First-principles data

We ran r²SCAN+rVV10 on SrIrSb (space group C2/m) and found that its quadrupole coupling size (Sb) is 307 MHz and its highest NQR line (Sb) is 90.8 MHz. When CaRu2SiC (space group Cmcm) is calculated with r2SCAN, the quadrupole coupling size (Ru) is 106 MHz, the highest NQR line (Ru) is 29.6 MHz, the field gradient Vzz (Si) is 1.71 ×10²¹ V/m², the field gradient's asymmetry (Si) is 0.71, the field gradient Vzz (C) is -3.07 ×10²¹ V/m² and the field gradient's asymmetry (C) is 0.34. We ran r2SCAN on tetragonal Os2ThGe2 (space group I4/mmm, tetragonal) and found that its quadrupole coupling size (Ge) is 27.1 MHz and its highest NQR line (Ge) is 4.52 MHz. We ran r2SCAN on trigonal TiBaTeO6 (space group P312, trigonal) and found that its quadrupole coupling size (O) is 5.61 MHz and its highest NQR line (O) is 1.68 MHz. When rhombohedral UIn3Na3Se8 (space group R-3m, rhombohedral) is calculated with r²SCAN+rVV10, the quadrupole coupling size (In) is 29.6 MHz and the highest NQR line (In) is 4.80 MHz. When orthorhombic PtLi2S2 (space group Immm, orthorhombic) is calculated with r2SCAN, the quadrupole coupling size (S) is 17.8 MHz and the highest NQR line (S) is 9.22 MHz. When orthorhombic CrScZnS4 (space group Imma, orthorhombic) is calculated with r2SCAN, the quadrupole coupling size (Sc) is 4.47 MHz, the highest NQR line (Sc) is 0.860 MHz, the field gradient Vzz (Cr) is -1.16 ×10²¹ V/m², the field gradient's asymmetry (Cr) is 0.16, the quadrupole coupling size (Cr) is 4.22 MHz and the highest NQR line (Cr) is 2.12 MHz. We ran r²SCAN+rVV10 on La2BiSe (space group R-3m) and found that its quadrupole coupling size (Bi) is 34.6 MHz, its highest NQR line (Bi) is 5.76 MHz, its field gradient Vzz (Se) is -2.42 ×10²¹ V/m² and its field gradient's asymmetry (Se) is 0.00. When monoclinic Pt8Pd2Ru (space group C2/m, monoclinic) is calculated with r2SCAN, the quadrupole coupling size (Pd) is 10.9 MHz and the highest NQR line (Pd) is 2.89 MHz. When tetragonal MnSc2Si2 (space group P4/mbm, tetragonal) is calculated with r2SCAN, the quadrupole coupling size (Mn) is 34.4 MHz, the highest NQR line (Mn) is 10.3 MHz, the field gradient Vzz (Si) is -2.45 ×10²¹ V/m² and the field gradient's asymmetry (Si) is 1. We ran r²SCAN+U+rVV10 on RbSrFe2Br8 (space group P1) and found that its quadrupole coupling size (Sr) is 18.6 MHz and its highest NQR line (Sr) is 2.86 MHz. When Mg2In3VS8 (space group R-3m) is calculated with r2SCAN, the quadrupole coupling size (In) is 57.4 MHz, the highest NQR line (In) is 9.50 MHz, the field gradient Vzz (V) is 6.79 ×10²¹ V/m², the field gradient's asymmetry (V) is 0.95, the quadrupole coupling size (V) is 8.54 MHz and the highest NQR line (V) is 1.65 MHz. We ran r²SCAN+rVV10 on orthorhombic InNaFr2Sb2 (space group Ibam, orthorhombic) and found that its quadrupole coupling size (Sb) is 283 MHz and its highest NQR line (Sb) is 84.8 MHz. When hexagonal HgSrOSe (space group P6_3mc, hexagonal) is calculated with r2SCAN, the quadrupole coupling size (O) is 6.33 MHz, the highest NQR line (O) is 1.90 MHz, the field gradient Vzz (Se) is -5.29 ×10²¹ V/m² and the field gradient's asymmetry (Se) is 0.00. When NaScW2O8 (space group P2/c) is calculated with r2SCAN, the quadrupole coupling size (Sc) is 13.9 MHz, the highest NQR line (Sc) is 2.77 MHz, the field gradient Vzz (W) is 17.5 ×10²¹ V/m² and the field gradient's asymmetry (W) is 1. When rhombohedral RuLa2Ca (space group R-3m, rhombohedral) is calculated with r2SCAN, the quadrupole coupling size (La) is 7.34 MHz, the highest NQR line (La) is 1.57 MHz, the field gradient Vzz (Ru) is -1.80 ×10²¹ V/m², the field gradient's asymmetry (Ru) is 0.00, the quadrupole coupling size (Ru) is 20.1 MHz and the highest NQR line (Ru) is 6.02 MHz. When Au3In2Ge (space group Cmc21) is calculated with r2SCAN, the quadrupole coupling size (Ge) is 22.6 MHz and the highest NQR line (Ge) is 3.61 MHz. We ran r2SCAN on hexagonal BaGeO3 (barium germanate) (space group P-62m, hexagonal) and found that its quadrupole coupling size (Ge) is 66.7 MHz and its highest NQR line (Ge) is 11.0 MHz. We ran r²SCAN+U on tetragonal Co2Sr3O4Cl2 (space group I4/mmm, tetragonal) and found that its quadrupole coupling size (O) is 3.86 MHz, its highest NQR line (O) is 1.09 MHz, its field gradient Vzz (Cl) is 0.64 ×10²¹ V/m², its field gradient's asymmetry (Cl) is 0.00, its quadrupole coupling size (Cl) is 1.26 MHz and its highest NQR line (Cl) is 0.632 MHz. When monoclinic AlGa2InSe6 (space group C2/c, monoclinic) is calculated with r²SCAN+rVV10, the quadrupole coupling size (Ga) is 10.2 MHz, the highest NQR line (Ga) is 5.78 MHz, the field gradient Vzz (Al) is 0.73 ×10²¹ V/m², the field gradient's asymmetry (Al) is 1, the quadrupole coupling size (Al) is 2.59 MHz and the highest NQR line (Al) is 0.685 MHz. We ran r²SCAN+rVV10 on orthorhombic MnSrBaSe3 (space group Pnma, orthorhombic) and found that its quadrupole coupling size (Sr) is 14.7 MHz, its highest NQR line (Sr) is 2.43 MHz, its field gradient Vzz (Mn) is -0.81 ×10²¹ V/m², its field gradient's asymmetry (Mn) is 0.12, its quadrupole coupling size (Mn) is 6.50 MHz and its highest NQR line (Mn) is 1.94 MHz. We ran r2SCAN on hexagonal ZnAuSr (space group P-6m2, hexagonal) and found that its quadrupole coupling size (Zn) is 23.2 MHz and its highest NQR line (Zn) is 6.96 MHz. We ran r2SCAN on rhombohedral Al3GaCa2 (space group R-3m, rhombohedral) and found that its quadrupole coupling size (Ga) is 11.0 MHz, its highest NQR line (Ga) is 5.48 MHz, its field gradient Vzz (Al) is 1.17 ×10²¹ V/m², its field gradient's asymmetry (Al) is 0.43, its quadrupole coupling size (Al) is 4.15 MHz and its highest NQR line (Al) is 1.20 MHz. We ran r2SCAN on monoclinic Mg2AsPO7 (space group Cm, monoclinic) and found that its quadrupole coupling size (As) is 145 MHz, its highest NQR line (As) is 72.7 MHz, its field gradient Vzz (P) is 5.43 ×10²¹ V/m² and its field gradient's asymmetry (P) is 0.10. When monoclinic NiCaH3BP2O10 (space group C2/c, monoclinic) is calculated with r²SCAN+U, the quadrupole coupling size (Ni) is 3.97 MHz, the highest NQR line (Ni) is 2.05 MHz, the field gradient Vzz (B) is -0.79 ×10²¹ V/m², the field gradient's asymmetry (B) is 0.83, the quadrupole coupling size (B) is 0.773 MHz and the highest NQR line (B) is 0.428 MHz. When hexagonal AlCuTi4C2 (space group P-6m2, hexagonal) is calculated with r2SCAN, the quadrupole coupling size (Al) is 15.4 MHz, the highest NQR line (Al) is 4.62 MHz, the field gradient Vzz (C) is 0.25 ×10²¹ V/m² and the field gradient's asymmetry (C) is 0.00. We ran r²SCAN+rVV10 on monoclinic Rb2CsAsBr6 (space group P2_1/c, monoclinic) and found that its quadrupole coupling size (Rb) is 9.47 MHz, its highest NQR line (Rb) is 4.91 MHz, its field gradient Vzz (As) is -1.58 ×10²¹ V/m², its field gradient's asymmetry (As) is 0.54, its quadrupole coupling size (As) is 11.9 MHz and its highest NQR line (As) is 6.21 MHz. We ran r²SCAN+U on rhombohedral In2MnZnO6 (space group R3, rhombohedral) and found that its quadrupole coupling size (Mn) is 0.446 MHz and its highest NQR line (Mn) is 0.134 MHz. When Ti3Pd2Sn3 (space group P-62m) is calculated with r2SCAN, the quadrupole coupling size (Pd) is 29.0 MHz, the highest NQR line (Pd) is 8.64 MHz, the field gradient Vzz (Sn) is -14.6 ×10²¹ V/m² and the field gradient's asymmetry (Sn) is 0.11.